Calculated properties

When ErCu4Ag intermetallic (F-43m, no. 216) is calculated with DFT (r2SCAN), the interband ε2 (3 eV) is 8.8 and the interband ε2 (5 eV) is 5.2.

When AgGa3Al4 (Imm2) is calculated with DFT (r2SCAN), the unscreened plasma energy of free electrons is 8.19 eV, the least unscreened plasma energy over polarisations is 8.03 eV, the lowest plasmon is 14.22 eV, the plasmonic quality −ε1/ε2 at 633 nm is 1.8, the sunlight absorbed by an opaque piece is 12 % and the daylight through a 10 nm film is 10 %.

We ran HSE06+D3 on CCr2Ge MAX phase and found that its elastic constant C33 is 241 GPa, its elastic constant C44 is 119 GPa and its elastic constant C66 is 90.8 GPa.

We ran DFT (r2SCAN) on the (010) surface of DyP5 (dysprosium phosphide) (P21/m, no. 11) (terminated by a half-occupied layer of DyP, with P beneath) and found that its surface energy is 0.96 J/m².

When Cs3MgH5 (cesium magnesium hydride) (I4/mcm, no. 140) is calculated with DFT (r2SCAN) (remark: without LO-TO splitting), the highest zone-center phonon is 1330 cm⁻¹.

We ran r2SCAN+rVV10 on LaBi(100) on AlF3(10-14) and found that its shortest distance across is 2.39 Å and its interface dipole is -1.80 eV.

We ran HSE06 with spin–orbit coupling on Ba4BiSbO (I4mm) and found that its undoped conductivity over relaxation time (a, 600 K) is 0.0044 ×10¹⁸ per Ω m s, its undoped conductivity over relaxation time (a, 900 K) is 0.074 ×10¹⁸ per Ω m s, its undoped conductivity over relaxation time (c, 600 K) is 0.00065 ×10¹⁸ per Ω m s and its undoped conductivity over relaxation time (c, 900 K) is 0.011 ×10¹⁸ per Ω m s.

We ran DFT (r2SCAN) on NaPd3Hg5 intermetallic (P6/mmm, no. 191) and found that its magnetic moment is 0.00 μB per atom.

When oxygen on the selenium site in FeSbSe (P21/c, no. 14) is calculated with r2SCAN with HSE06 band edges, the emission width at 300 K (hole capture at charge +1) is 0.24 eV.

We ran G0W0+BSE on BO2SeY (Cmc21, no. 36) and found that its binding energy of the lowest direct exciton is 0.703 eV, its energy of the lowest bright exciton is 3.998 eV and its refractive index at 589 nm with excitons is 2.068.

We ran DFT (r2SCAN) on TiW intermetallic (Amm2, no. 38) and found that its plasma energy is 4.5 eV, its root mean square Fermi speed is 0.38 ×10⁶ m/s, its coupling weighted logarithmic mean phonon energy is 19 meV, its coupling weighted root mean square phonon energy is 22 meV, its lambda times mean square phonon energy is 240 meV² and its phonon energy below which half of lambda lies is 20 meV.

We ran DFT (r2SCAN) on TbCu3S3 (terbium copper sulfide) (R-3, no. 148) (remark: without LO-TO splitting) and found that its highest zone-center phonon is 332 cm⁻¹.

We ran DFT (r2SCAN) on Ba6Au2Al (Immm) and found that its states at the Fermi level per eV per atom of its element (Ba 5d) is 0.77, its states at the Fermi level per eV per atom of its element (Au 5d) is 0.032 and its states at the Fermi level per eV per atom of its element (Al 3p) is 0.85.

When Cu2HgS2Se2Si (C2, no. 5) is calculated with DFT (r2SCAN), the bulk modulus is 73 GPa.

When AgBa3O9Te2 (P-3m1, no. 164) is calculated with DFT (r2SCAN), the states at the Fermi level is 0.059 per eV per atom.

We ran r2SCAN+U+rVV10 on Co3MoO8Te (P21212, no. 18) and found that its shear modulus is 35 GPa and its Young's modulus is 93 GPa.

When the (021) surface of NdCuO3 (neodymium copper oxide) (Pnma, no. 62) is calculated with r2SCAN+U, the surface energy is 1.30 J/m².

When Ba2Ag2Zn3 intermetallic (C2/m, no. 12) is calculated with DFT (r2SCAN), the reflectance (450 nm) is 55 %, the reflectance (550 nm) is 56 %, the reflectance (633 nm) is 62 % and the reflectance (650 nm) is 62 %.

When ZnIn2VO6 (zinc indium vanadium oxide) (P1, no. 1) is calculated with r2SCAN+U, the magnetisation is 0.10 T.

When Li3NiCr3S8 (lithium nickel chromium sulfide) (R-3m, no. 166) is calculated with DFT (r2SCAN), the magnetic moment is 0.00 μB per atom.

We ran hybrid DFT (HSE06) on At2Ca2Cl5Cs3 (I4/mmm, no. 139) and found that its calculated band gap is 4.80 eV.

We ran r2SCAN+rVV10 shifted to the HSE06 gap on H4NNiSe4W (P1, no. 1) and found that its refractive index at long wavelengths is 2.74, its electronic permittivity is 7.51, its refractive index at 589 nm is 2.58, its birefringence at long wavelengths is 0.387, its birefringence at 589 nm is 0.980 and its onset of direct absorption at 1 per μm is 1.75 eV.

We ran hybrid DFT (HSE06) on Ag2HgGeS2Te2 (C2) (-3% uniaxial strain along [010]) and found that its calculated band gap is 0.74 eV.

When FrAu (Fm-3m) is calculated with a fit to the RPA's screening (on r2SCAN's bands), the inverse range of the screening is 1.08 Å⁻¹.